formula & space group & functional & colour CIELAB (L*) & colour CIELAB (a*) & colour CIELAB (b*) & colour CIELAB (C*) \\
\hline
Ag1 La3 N1 & Cmcm, orthorhombic & r²SCAN+rVV10 & 77 & -1 & 12 & 12 \\
Hf1 Zn6 Zr5 & Cmmm, orthorhombic & r2SCAN meta-GGA & 80 & -2 & 4 & 4 \\
Ga3 Pt2 Y1 & P6/mmm, hexagonal & r2SCAN meta-GGA & 74 & 3 & 5 & 6 \\
Ag2 Bi2 In1 & P21/m, monoclinic & r²SCAN+rVV10 & 89 & 0.00 & 0.00 & 0.00 \\
Ag5 Ca2 Mg1 & I4/mmm, tetragonal & r2SCAN meta-GGA & 83 & 3 & -5 & 6 \\
Ge1 P1 Ru2 Y1 & I4mm, tetragonal & r2SCAN meta-GGA & 72 & 0.00 & 6 & 6 \\
Ag5 Ca4 La1 & P4/mmm, tetragonal & r2SCAN meta-GGA & 83 & -7 & 12 & 14 \\
Nb1 Ni4 Ti5 & P4/mmm, tetragonal & r2SCAN meta-GGA & 75 & 5 & -1 & 5 \\
Cu1 K1 S3 Sc1 & P21/m, monoclinic & r2SCAN meta-GGA & 45 & 7 & -10 & 12 \\
Ba2 Ni1 O6 Ta1 & Fm-3m, cubic & r²SCAN+U & 26 & -7 & -15 & 17 \\
La1 Mg1 Pd1 & P-62m, hexagonal & r2SCAN meta-GGA & 81 & 1 & 14 & 14 \\
Au3 Ga4 La2 Ni1 & P-4m2, tetragonal & r2SCAN meta-GGA & 80 & -4 & 9 & 10 \\
Ni21 P6 Sb2 & Fm-3m, cubic & r2SCAN meta-GGA & 76 & -2 & 1 & 2 \\
Al2 Ca1 Cu4 & I4/mmm, tetragonal & r2SCAN meta-GGA & 79 & 11 & -2 & 11 \\
Au6 Cu1 Si1 Sr2 & R-3m, rhombohedral & r2SCAN meta-GGA & 78 & 6 & 0.00 & 6 \\
Sc6PtSe2 & P-62m & r2SCAN meta-GGA & 77 & 1 & 16 & 16 \\